r2SCAN+U predicts that orthorhombic CsMgPuF6 (space group Imma) has an energy of formation of -3.78 eV per atom. DFT (PBEsol) gives rhombohedral TiV2TaC4 (space group R3m) an elastic constant C33 of 549.7 GPa, an elastic constant C44 of 238.5 GPa, a Poisson's ratio (Hill average) of 0.219, a longitudinal speed of sound in a polycrystal of 8.549 km/s, a transverse speed of sound in a polycrystal of 5.128 km/s and an elastic Debye temperature of 794.8 K. r2SCAN + spin-orbit coupling gives orthorhombic Ni14RuCu (space group Amm2) an orbital moments (spins along b, Cu) of 0.005 μB and an orbital moments (spins along a, Cu) of 0.002 μB. DFT (r2SCAN) predicts that orthorhombic MgRuSi (space group Fmmm) has a field gradient Vzz (Mg) of 3.28 ×10²¹ V/m², a field gradient's asymmetry (Mg) of 0.65, a quadrupole coupling size (Mg) of 15.8 MHz, a highest NQR line (Mg) of 4.43 MHz, a field gradient Vzz (Ru) of 4.27 ×10²¹ V/m² and a field gradient's asymmetry (Ru) of 0.07.